{"formula": "ZnTe(100) (F-43m)/GaSb(100) (F-43m) interface, lattice match 2", "experiment": "the interface of GaSb with ZnTe: conduction band offset 1.25 eV (ZnTe's edge is the higher, (110) face, crystalline ZnTe on GaSb(110), photoemission)", "xc": "r2SCAN+rVV10 with dielectric-dependent hybrid r2SCAN band edges", "remark": "this method missed its lab check", "conduction offset (film less substrate) [eV]": 1.11}